compound, space group, method, magnetic moment per formula unit [μB]
iseite (Mo3Mn2O8), -, r2SCAN+U, 0.00
Mn3CaBa2O6, "Fmmm, No. 69", PBE+U, 0.00